Calculated properties

compound & symmetry & theory & remark & E_mix (ref. Ti4Ru and Nb4Ru, both R-3m) [meV atom⁻¹] \\
\hline
Ti2Nb2Ru & R-3m & PET-OMat-S (machine-learned potential) & doubtful: the cell and its end members may not have kept one structure & 50.27 \\